Formula	Symmetry	Functional	Result
Cs2KSb	P63/mmc	r2SCAN+rVV10	⟨q_Bader⟩(Cs) 0.63 e; ⟨q_Bader⟩(K) 0.71 e; ⟨q_Bader⟩(Sb) -1.96 e
Mn1 Ni3	Pmmm, #47	r2SCAN	⟨q_Bader⟩(Mn) 0.60 e; ⟨q_Bader⟩(Ni) -0.20 e
C₆H₅Cl₃KNO₅Ru	P1̄, #2	r2SCAN+rVV10	⟨q_Bader⟩(Cl) -0.58 e
Ag1 Ni2 Sc5	I4/mcm, #140	r2SCAN	⟨q_Bader⟩(Sc) 1.33 e; ⟨q_Bader⟩(Ni) -2.19 e; ⟨q_Bader⟩(Ag) -2.20 e
Er1 O6 Pm2 Rb3	C2/m, #12	r2SCAN	⟨q_Bader⟩(Rb) 0.80 e; ⟨q_Bader⟩(Pm) 2.11 e; ⟨q_Bader⟩(Er) 2.13 e; ⟨q_Bader⟩(O) -1.46 e
Br2 F1 I1 Mn2	P3m1, #156	r2SCAN+U+rVV10	⟨q_Bader⟩(Mn) 1.38 e; ⟨q_Bader⟩(I) -0.56 e; ⟨q_Bader⟩(Br) -0.68 e; ⟨q_Bader⟩(F) -0.86 e
Gd1 Mo4 Na5 O16	I4₁/a, #88	r2SCAN	⟨q_Bader⟩(Na) 0.90 e; ⟨q_Bader⟩(Gd) 2.27 e; ⟨q_Bader⟩(Mo) 2.73 e; ⟨q_Bader⟩(O) -1.11 e
Ni3Ga	I4/mmm	r2SCAN	⟨q_Bader⟩(Ni) -0.14 e; ⟨q_Bader⟩(Ga) 0.41 e